vdW-DF3-opt2 predicts that Ag3Sn5 (Pmmm) (remark: doubtful) has a DOS within ~0.2 eV of EF of 0.336 states/eV per atom.
r2SCAN meta-GGA gives the Mo-Au compound MoAu5 (No. 189) (+2% biaxial strain in the (0001) plane) a DOS within ~0.2 eV of EF of 0.519 states/eV per atom, an electron spin polarization in an energy window around EF of 8.56 %, a maximum local spin moment of 1.381 μB, an E_strained − E_unstrained of 10.47 meV atom⁻¹ and a ⟨σ∥⟩ (tension positive) of 4.292 GPa.
DFT (PBEsol) predicts that the W-Ti compound W3Ti (No. 123) has a DOS within ~0.2 eV of EF of 0.874 states/eV per atom, an average band velocity magnitude at EF of 5.081 10⁵ m/s, a GH of 86.26 GPa, a Young's modulus E in the Hill approximation of 233.6 GPa, a second-order elastic constant C11 of 372.8 GPa and a second-order elastic constant C12 of 214.5 GPa.
TM gives the Ca-Pt-Ag compound Ca6PtAg (No. 38) (+1.5% uniaxial strain along [010]) a DOS within ~0.2 eV of EF of 0.748 states/eV per atom.
r2SCAN meta-GGA gives the Rh-Pt compound Rh5Pt3 (No. 123) a DOS within ~0.2 eV of EF of 1.618 states/eV per atom.
HSE06 hybrid DFT predicts that Hf2Zr2CN3 (No. 156) has a DOS within ~0.2 eV of EF of 0.204 states/eV per atom.
DFT-LDA gives the lithium boride LiB (No. 194) (on the lattice of RhB) a DOS within ~0.2 eV of EF of 0.544 states/eV per atom and an average band velocity magnitude at EF of 5.413 10⁵ m/s.
vdW-DF2 predicts that the tantalum titanium germanide TaTiGe (No. 139) has a DOS within ~0.2 eV of EF of 0.596 states/eV per atom.
vdW-DF2 gives the (110) facet of barium palladium zinc antimonide BaPdZnSb2 (No. 129) (9.5 Å film) a DOS within ~0.2 eV of EF of 0.414 states/eV per atom.
HSE06 hybrid DFT predicts that AgPdO2 (Pmmm) has a DOS within ~0.2 eV of EF of 0.231 states/eV per atom and an average band velocity magnitude at EF of 4.676 10⁵ m/s.
DFT (PBEsol) gives the Sr-Cd-Bi compound SrCd5Bi4 (No. 164) (-1% uniaxial strain along [11-20]) a DOS within ~0.2 eV of EF of 0.266 states/eV per atom, an E_strained − E_unstrained of 0.238 meV atom⁻¹ and a uniaxial normal stress (compression negative) of -0.244 GPa.
SG4 gives the Sc-Rh-Cu-In compound Sc4RhCu2In (No. 166) (at 16 GPa) a DOS within ~0.2 eV of EF of 0.634 states/eV per atom.